Simulation summary

- KSb [P21/c, monoclinic]: RPBE unit cell volume 681.4 Å³, number of atoms in the cell 16
- SmMnSi2 [Cmcm, orthorhombic]: r2SCAN meta-GGA unit cell volume 287.2 Å³, number of atoms in the cell 16, volume per atom 17.95 Å³
- Zn2Hg2SeTe3 [P3m1]: DFT (PBEsol) unit cell volume (8 atoms) 238.0 Å³
- K2Hg3S4 [Pbcn]: r²SCAN+rVV10 unit cell volume 939.2 Å³, number of atoms in the cell 36
- W5Pt [Cmmm]: WC unit cell volume 189.5 Å³, number of atoms in the cell 12
- Rb3CoH6 [Fm-3m, cubic]: HSEsol unit cell volume (40 atoms) 594.0 Å³
- CuIrGeS4 [Imma, orthorhombic]: r2SCAN meta-GGA unit cell volume (Z = 4) 487.1 Å³
- Dy2Pd2In [P4/mbm]: r2SCAN meta-GGA unit cell volume (10 atoms) 217.0 Å³, volume per atom 21.70 Å³
- Pt2Cu [Cmcm]: r2SCAN meta-GGA unit cell volume (12 atoms) 169.9 Å³
- KO3Br [P21/m, monoclinic]: r2SCAN meta-GGA unit cell volume 182.3 Å³, number of atoms in the cell 10
- BaAlSiH [P3m1, trigonal]: revPBE unit cell volume (Z = 1) 87.07 Å³, volume per atom 21.77 Å³
- LiLuZnWO6 [P21, monoclinic]: r²SCANh unit cell volume (20 atoms) 220.0 Å³